DFT results

According to a search for hops corrected in HSE06 (with a learned potential, which alone relaxed some or all structures), monoclinic Cu2Ge3O8 (space group C2/m) (remark: here with no correction for the supercell's size) has a HSE06 hybrid-functional 3D percolation barrier for oxygen vacancy hopping of 1.72 eV.